Simulation summary

formula & symmetry & system & method & remark & result \\
\hline
monoclinic ZrO2 & P2_1/c & substitutional La impurity at the Zr site paired with a substitutional La impurity at the Zr site (LaZr–LaZr) & HSE06 & the host may rearrange around La_Zr–La_Zr(+2); shallow levels aren't counted & highest stable charge state q_max 2 e \\
Al1 Cs3 Te3 & P2_1/c & (10-1)-oriented surface, Te-terminated, with Cs, Cs, Cs and Al beneath, from the bulk band edges & r2SCAN+rVV10 & - & surface EA 1.22 eV \\
Co1 Cu1 Ni1 & P3m1 & at 4 GPa & PET-OMat-S (machine-learned potential) & - & volume 10.9 Å^3/atom \\
Au1 Pd1 Zn4 & C2/m & - & r2SCAN & - & mean Bader charge on palladium atoms -0.58 e; mean Bader charge on gold atoms -0.81 e; mean Bader charge on zinc atoms 0.35 e \\